Simulation summary

## MgMnO₆Sc₂ (R3̄)
HSE06 results
total spin moment: 3.0 μB per formula unit

## A-site-ordered perovskite CaCu₃O₁₂Ti₄
r²SCAN results
total spin moment: 0.00 μB per formula unit

## InOsSnY₆ (Immm)
r²SCAN results
magnetic moment: 0.00 μB/formula unit

## Ca₁₀Mg₂Sr (Fmmm)
r²SCAN results
net magnetic moment: 0.69 μB per formula unit

## ClNV (Cmmm)
PBEsol+U results
remark: another spin order may be lower
M_tot per f.u.: 1.00 μB

## Sb2SiO5 (Cmc21)
r2SCANh results
magnetic moment: 0.00 μB/formula unit

## B₃Y (Amm2)
r²SCAN results
magnetic moment per formula unit: 0.00 μB

## Cs₁₀Ge₄Pt₃ (I4̄2m)
r²SCAN results
total magnetic moment: 0.00 μB/formula unit

## L21 Fe₂GaMn
rSCAN results
remark: not the ground state
magnetic moment: 7.77 μB per formula unit

## Pu4YCo3 (I4/mcm)
GGA-PBEsol results
remark: doubtful; another spin order may be lower
net moment: 19.81 μB/formula unit

## Cs₅O₈TeV₂Y (P6₃/mmc)
r²SCAN results
magnetic moment: 0.00 μB per formula unit

## La₂O₆S (C2/c)
r²SCAN results
total spin moment: 0.00 μB/formula unit

## FrPaO3 (Pm-3m)
r²SCAN results
magnetic moment: 0.00 μB/formula unit

## α-NiS (P63/mmc)
r²SCAN results
M_tot per f.u.: 0.00 μB

## Co10Ni5Pt (Immm)
GGA-PBEsol results
remark: another spin order may be lower
magnetic moment per formula unit: 20.33 μB

## PS₃V (P3̄1m)
r2SCAN+rVV10 results
net magnetic moment: 0.00 μB per formula unit

## CoInPt₆ (P4/mmm)
r²SCAN results
magnetic moment: 3.58 μB/formula unit

## CaO₅Sn₂ (Cmcm)
r²SCAN results
total magnetic moment: 0.00 μB/formula unit

## InN₄TaZr (Pnma)
r²SCAN results
total magnetic moment: 0.00 μB per formula unit

## B₂HfNi₅O₁₀ (Pnma)
r2SCAN+U results
magnetic moment: 0.00 μB per formula unit

## rhodochrosite (CMnO₃)
r2SCAN+U results
magnetic moment: 0.00 μB/formula unit

## KO₉U₃ (P6/mmm)
r²SCAN results
remark: the magnetic order is undecided
total magnetic moment: 1.00 μB per formula unit

## CuRuZr₂ (Fm3̄m)
r²SCAN results
total magnetic moment per formula unit: 0.00 μB

## SnYZr₂ (Cmcm)
r2SCAN+rVV10 results
total magnetic moment per formula unit: 0.00 μB

## LaNbO₄ (Pnma)
r2SCAN+rVV10 results
magnetic moment: 0.00 μB per formula unit

## CuMn₄S₈ (F4̄3m)
HSE06 results
remark: not the ground state
net magnetic moment: 13.0 μB per formula unit

## SbTi (P2₁3)
r²SCAN results
magnetic moment: 0.00 μB/formula unit

## RuCoH3 (Cmcm)
rSCAN results
remark: another spin order may be lower
M_tot per f.u.: 2.72 μB

## Pt2TeSe4 (P-3)
r2SCAN+rVV10 results
magnetic moment: 0.00 μB per formula unit

## Nb₂O₆V (P4₂/mnm)
r2SCAN+U+rVV10 results
M_tot per f.u.: 0.00 μB

## AlBi₂O₁₂Sr₄Y (P2₁/c)
r2SCAN+rVV10 results
magnetic moment: 0.00 μB per formula unit

## CGaMnTa (P6̄m2)
TASK results
remark: another spin order may be lower
net moment: 2.74 μB/formula unit